Task: estimate the DFT (PBEsol) result for Pd₂Co₃Fe₃ (space group P4mm, no. 99).
Answer: unit cell volume 95.34 Å³ and number of formula units Z 1

Task: estimate the DFT (r2SCAN) result for ordered Cd₀.₅Zn₀.₅S (space group P4̄m2, no. 115).
Answer: unit cell volume 89.24 Å³ and number of atoms in the cell 4

Task: estimate the DFT (r2SCAN) result for Sc3RhGaAl2SnGe (space group Ima2).
Answer: unit cell volume 659.3 Å³, number of formula units Z 4 and volume per atom 18.31 Å³

Q: What does SG4 give for In3Ga3P2As4 (space group P3m1)?
A: The unit cell volume is 292.3 Å³ and the number of formula units Z is 1.

Q: What does r2SCAN+rVV10 give for HfK₂Te₃ (space group P6₃/mcm, no. 193)?
A: The unit cell volume is 421.0 Å³ and the number of atoms in the cell is 12.

Q: What does r2SCAN+D4 give for NiNb2O6 (space group Pbcn)?
A: The unit cell volume (Z = 4) is 401.0 Å³.

Q: What does hybrid DFT (HSE06) give for SbIn₃S₄Te₂ (space group Cm, no. 8)?
A: The unit cell volume (20 atoms) is 663.3 Å³ and the volume per atom is 33.16 Å³.

Task: estimate the DFT (PBEsol) result for In4PBiSb2 (space group R3m).
Answer: unit cell volume (hexagonal axes, Z = 3) 791.5 Å³